Computed values

DFT (r2SCAN) run on GaNbP2O12S (Cc) finished: maximum electronic contribution to the Pockels coefficient = 1.56 pm/V